{"compound": "ZrAuZnSn", "space_group": "Pmmm", "method": "PBEsol", "lowest q = 0 optical phonon frequency ν_opt (minus sign if imaginary) [cm-1]": 53.95, "electron-phonon coupling parameter": 0.373, "electron MFP at 300 K [nm]": 8.876}
{"compound": "low-temperature monoclinic bismuth phosphate", "system": "Fe incorporated on the Bi sublattice (FeBi)", "method": "r2SCAN with HSE06 band edges", "number of unpaired electrons in the +1 charge state": 4, "number of unpaired electrons in the 0 charge state": 5, "number of unpaired electrons in the -1 charge state": 4, "number of unpaired electrons in the -2 charge state": 3}
{"compound": "ordered Mg0.6Zn0.4", "space_group": "Immm", "method": "r2SCAN", "plasma frequency [eV]": 6.62, "√⟨v_F²⟩ [×10⁵ m/s]": 10.5, "ρ·λ [×10⁻¹⁶ Ω m²]": 12.6, "minimum unscreened plasma frequency [eV]": 5.48, "highest plasma frequency ωp in any direction [eV]": 7.18, "resistivity scaling figure of merit ρλ for the best axis [×10⁻¹⁶ Ω m²]": 10.9}
{"compound": "Y6Ag5Au", "space_group": "Cmmm", "method": "r2SCAN", "width of the hyperbolic frequency range [eV]": 0.00, "mean imaginary part of the interband dielectric function from 800 to 2500 nm": 29}
{"compound": "Ca2Ir2InGe3", "space_group": "Cm", "method": "r2SCAN", "reflectance (λ = 450 nm) [%]": 41, "reflectance (λ = 550 nm) [%]": 45, "reflectance (λ = 633 nm) [%]": 49, "reflectance (λ = 650 nm) [%]": 50}
{"compound": "GaTiSbO6", "space_group": "P212121", "method": "r2SCAN+rVV10", "average volume per atom [A^3/atom]": 11}
{"compound": "Cs2CoNbS4", "space_group": "P-1", "method": "r2SCAN+rVV10", "electron density-of-states effective mass [m0]": 2.9, "NC (300 K) [cm⁻³]": 1.2e+20, "separation between the lowest conduction band and the next one of the same spin [eV]": 0.00, "E_CBM(opposite spin) − E_CBM [eV]": 0.45, "mh* [m0]": 4.4, "density of states effective mass of holes [m0]": 4.3}
{"compound": "Ti2Ta2Mo3", "space_group": "C2/m", "method": "r2SCAN", "reflectance (λ = 450 nm) [%]": 54, "reflectance (λ = 550 nm) [%]": 55, "reflectance (λ = 633 nm) [%]": 58, "reflectance (λ = 650 nm) [%]": 59}
{"compound": "YCuS2", "space_group": "P212121", "method": "r2SCAN", "r.m.s. amplitude of vibration of sulfur parallel to the a axis at 298 K [Å]": 0.094, "b-axis RMS displacement of S at 298 K [Å]": 0.088, "square root of the c-axis mean-square displacement (MSD) of S at 298 K [Å]": 0.087}
{"compound": "CdNiCl4", "space_group": "C2/m", "method": "HSE06", "largest unsigned sphere-projected magnetic moment among nickel sites [μ_B]": 1.70}
{"compound": "PbGeAs2", "space_group": "I-42d", "method": "PBEsol", "average volume per atom [A^3/atom]": 25}
{"compound": "CoScF5", "space_group": "C2/c", "method": "HSE06", "largest unsigned sphere-projected magnetic moment among cobalt sites [μ_B]": 2.61}
{"compound": "Al2GeO4", "space_group": "Ama2", "system": "at 300 K", "method": "r2SCAN", "50% quantile of the κL-weighted phonon frequency distribution [cm-1]": 65, "90% quantile of the κL-weighted phonon frequency distribution [cm-1]": 182}
{"compound": "Ba2Si5N8", "space_group": "Pmn21", "system": "missing Si atom (VSi), site 2a at 0 0.6 0.47", "method": "r2SCAN with HSE06 band edges", "remark": "further charges may be stable", "zero-phonon line for electron capture in charge state -1 [eV]": 2.08, "relaxation energy for electron capture in charge state -1 [eV]": 1.08, "mean phonon energy ħω for electron capture at q = -1 [meV]": 93, "lower-bound Huang-Rhys factor for capture of an electron by the defect with charge -1": 11.5, "classical barrier for electron capture by multiphonon emission at a center of charge -1 [eV]": 0.24, "free-to-bound emission peak (radiative electron capture, initial q = -1) [eV]": 1.01}
{"compound": "Ba6RhPtAu", "space_group": "P-31c", "method": "r2SCAN", "shortest Ba–Rh bond length [Å]": 3.07, "shortest Ba–Pt bond length [Å]": 3.14, "shortest Ba–Au bond length [Å]": 3.37}
{"compound": "Rb2TeI4", "space_group": "I4/mmm", "method": "r2SCAN+rVV10", "average volume per atom [A^3/atom]": 46}
{"compound": "Fe5Sn(PO4)6", "space_group": "R3", "method": "r2SCAN+U", "shortest P–O bond length [Å]": 1.51, "shortest Fe–O bond length [Å]": 1.91, "shortest Sn–O bond length [Å]": 1.98}
{"compound": "C6H12N2O7P2", "space_group": "P-1", "method": "r2SCAN+rVV10", "energy above hull (E_hull) [meV/atom]": 100, "cohesive energy [eV/atom]": 4.70, "mass density [g/cm3]": 1.82}
{"compound": "Bi2MgInO6", "space_group": "R3", "method": "r2SCAN", "second-order elastic constant C11 [GPa]": 209, "second-order elastic constant C12 [GPa]": 114, "second-order elastic constant C13 [GPa]": 71.7, "second-order elastic constant C33 [GPa]": 152, "second-order elastic constant C44 [GPa]": 54.3, "second-order elastic constant C14 [GPa]": 4.7}
{"compound": "chalcopyrite AgAlSe2", "space_group": "I-42d", "system": "electrons", "method": "r2SCAN+SOC", "max. power factor/τ (T = 300 K) [×10¹⁰ W/(m K² s)]": 1.6, "max. power factor/τ (T = 600 K) [×10¹⁰ W/(m K² s)]": 4.5, "max. power factor/τ (T = 900 K) [×10¹⁰ W/(m K² s)]": 8.0}
{"compound": "Y4AlGe8", "space_group": "Pmm2", "method": "r2SCAN", "shortest Al–Ge bond length [Å]": 2.40, "dNN(Ge–Ge) [Å]": 2.56, "shortest Y–Ge bond length [Å]": 2.95}
{"compound": "Na2Li2TiS4", "space_group": "I-42m", "method": "r2SCAN", "shortest Ti–S bond length [Å]": 2.25, "shortest Li–S bond length [Å]": 2.49, "shortest Na–S bond length [Å]": 2.75}
{"compound": "MgTeMoO6", "space_group": "P21212", "method": "LDA", "remark": "doubtful: it includes the strain energy of another functional's geometry", "formation energy per atom [eV/atom]": -2.2}
{"compound": "Ba3AlSb3", "space_group": "Cmce", "system": "holes", "method": "HSE06+SOC", "Seebeck coefficient S at T = 900 K and doping concentration 1e+18 cm⁻³ [μV K⁻¹]": 335, "Seebeck coefficient S at T = 900 K and doping concentration 1e+19 cm⁻³ [μV K⁻¹]": 455, "Seebeck coefficient S at T = 900 K and doping concentration 1e+20 cm⁻³ [μV K⁻¹]": 269, "Seebeck coefficient S at T = 900 K and doping concentration 1e+21 cm⁻³ [μV K⁻¹]": 95}